| crystal | space group | theory | result |
|---|---|---|---|
| MgRhAu2 | No. 139 | r²SCAN | Bader volume averaged over Mg sites 5.4 Å³; Bader volume averaged over Rh sites 18.0 Å³; Bader volume averaged over Au sites 20.9 Å³ |
| BiInTe | No. 62 | r2SCAN+rVV10 | Bader volume averaged over Bi sites 37.7 Å³; Bader volume averaged over In sites 25.2 Å³; Bader volume averaged over Te sites 40.7 Å³ |